alpha-tin (Fd-3m, No. 227) by PBE -> cell volume 294.8 Å³, number of atoms in the cell 8
InGa₄AlN₆ (indium gallium aluminum nitride) (Pmm2, No. 25) by HSE06 -> unit-cell volume 141.7 Å³, number of formula units Z 1